Simulation summary

Formula; Space group; Functional; Remark; Highest zone-center phonon frequency [cm⁻¹]
CuNi2Sn; I4/mmm; r2SCAN; without LO-TO splitting; 244